Crystal	Space group	Functional	Upper limit of the phonon spectrum [cm⁻¹]	Frequency of the highest longitudinal optical (LO) mode at the Γ point [cm⁻¹]	Average phonon frequency ⟨ω⟩ [cm⁻¹]	Debye temperature θ_D from the average phonon frequency [K]	max. phononic bandgap width [cm⁻¹]	Vibrational zero-point energy [meV per atom]
skutterudite CeFe4P12	-	r2SCAN meta-GGA	456	442	314	603	0	58.4
Ge4Te3Se	R3m, rhombohedral	r2SCAN+rVV10	200	184	108	207	0	20.1